Simulation summary

As1 Mn1 S4 (C2/m), at 600 K by r2SCAN+rVV10 → cubic-to-harmonic force ratio in percent at classical thermal displacements 22, % of heat-carrying phonon scattering from 4ph processes 9, percentage of κ_lat carried by phonon coherences 2
Ga4 Sc2 Ti3 (P2_1/c) by r2SCAN → Sc-site Vzz -1.04 ×10²¹ V/m², Sc-site field-gradient asymmetry parameter 1, Sc NQCC (absolute value) 5.55 MHz, highest-frequency Sc NQR line 1.06 MHz
titanite-type CaGe2O5 (C2/c), V_Ca by r2SCAN with HSE06 band edges → PL band width W(300 K) for electron capture by the -1 state 0.72 eV
Li2MnNpS4 (P2/m) by r2SCAN → formation energy -1.55 eV per atom
Ba9 La3 Mg5 Nb7 O36 (Pmm2) by r2SCAN → electron effective mass along the a axis 0.51 mₑ, conduction-band effective mass along b 4.7 mₑ
Cr1 O3 Y1 (C2/c) by r2SCAN+U → E_hull 53 meV per atom, density 5.69 g cm⁻³; vs measured: Cr1 O3 Y1 (perovskite, Pnma): density = 5.746 g/cm³ (from unit-cell volume)
Ag2 Ga3 Li1 O6 (C2/m) by PBEsol → density 6.279 g cm⁻³, mean nearest-neighbour distance 1.985 angstrom, cell parameter a 5.176 angstrom, b-axis lattice constant 8.970 angstrom, unit cell dimension c 6.259 angstrom, ∠(a, c) of the conventional cell 106.1 degrees
Al1 Co1 F6 (P-1) by r2SCAN+U → splitting between the top valence band and the next same-spin band 0.28 eV
Cd2 Hg2 Mg1 Te5 (I-4m2), +2% uniaxial strain along [001], other dimensions held by PET-MAD-S 1.6 (machine-learned potential) → strain energy per atom 2.064 meV per atom, uniaxial stress (tension positive) 0.932 GPa
Cs1 Mg1 Se3 U1 (P2_1/m) by r2SCAN+rVV10 → uranium site moment 2.66 Bohr magnetons
Br8 Cs3 Hg1 Tl3 (R-3m) by r2SCAN+rVV10 → E_hull 74 meV per atom, atomisation energy per atom 2.72 eV per atom, density 4.85 g cm⁻³, formation energy E_f calculated with spin–orbit coupling (SOC) -1.219 eV per atom
rhombohedral Al4C3 by r2SCAN → direction-averaged coefficient of linear thermal expansion (CLTE) at 300 K 5.8 ppm/K, mean CLTE, 300 K to 1000 K 7.7 ppm/K, full-QHA average linear expansion coefficient α at 300 K 5.9 ppm/K, average Gruneisen parameter at 300 K 1.22, (∂P/∂T)_V at 300 K 2.9 MPa/K, ΔVZP/V_static 0.92 % of volume
B2 Ir1 Ru1 (P-6m2), 193Ir Mössbauer parameters by r2SCAN → isomer shift (IS) at the Ir site relative to Ir metal -0.30 mm/s
Pb1 S2 Ta1 (10-11) surface (P6_3/mmc), top layer S, then S and Ta by r2SCAN → work function Φ 4.63 eV
Cr3 H1 O6 (Cm) by HSE06 → calculated lowest direct bandgap 0.40 eV
C5H4CdN2O5 (P21/c) by r2SCAN+rVV10 shifted to the HSE06 gap → n(0) 1.81, ε∞ 3.29, real refractive index (589 nm) 1.86, long-wavelength birefringence 0.381, Δn at 589 nm 0.433, Abbe number 25
Ga2 Sc1 Zn2 (I4/mmm), Si_Ga, 1 in 10 by r2SCAN → DOS near EF (about ±0.4 eV) 0.236 states/eV per atom
La2RhIrB2N2 (P-4m2) by PBEsol + spin-orbit coupling → dimensionless electron–phonon coupling (EPC) strength λ 0.32, relative contribution of the three lowest phonon branches to λ 17 %, critical temperature for superconductivity 0.00 K, superconducting Tc from anisotropic theory 0.00 K, phonon-enhanced Sommerfeld coefficient 5.9 mJ/(K² mol of formula units), sum of the spin-up and spin-down DOS at the Fermi energy 0.24 per eV per atom
Bi1 Ir1 O8 Y2 (Cmmm) by r2SCAN → phonon free energy Fph(50 K) 62 meV per atom, phonon free energy Fph(100 K) 60 meV per atom, phonon free energy Fph(200 K) 50 meV per atom, phonon free energy Fph(298 K) 32 meV per atom, phonon free energy Fph(600 K) -59 meV per atom, phonon free energy Fph(1000 K) -237 meV per atom
Cu2InSi (P21/m) by r2SCAN → number of electrons in occupied 3d states per Cu atom 9.7, band center ε_3d − EF of occupied Cu states -3.82 eV, number of electrons in occupied 5s states per In atom 1.3, band center ε_5s − EF of occupied In states -5.37 eV, number of electrons in occupied 5p states per In atom 2.1, band center ε_5p − EF of occupied In states -3.73 eV
As2 O8 Tl1 Y1 (I-4m2) by r2SCAN → density-of-states mass of conduction electrons 0.36 mₑ, CB effective density of states at 300 K 5.4e+18 cm⁻³, energy separation to the next conduction band 3.58 eV, mh 3.7 mₑ, mdh* 6.3 mₑ, 300 K effective density of valence-band states NV 4e+20 cm⁻³
Ir1 Na3 O4 (Cmmm), at 300 K by r2SCAN → median mean free path (MFP) of heat-conducting phonons 21 nm, v_median of heat-carrying phonons 3.0 km s⁻¹, median lifetime of heat-carrying phonons 6.6 ps
CsKMg2As2 (P4mm) by PET-OMat-S+D3(BJ) (machine-learned potential) → highest Gamma-point phonon wavenumber of the calculated cell 320.2 cm-1
Co1 N1 (F-43m), at 12 GPa by PBEsol → DOS near EF (about ±0.2 eV) 0.678 states/eV per atom, avg. Fermi velocity vF 5.192 10⁵ m/s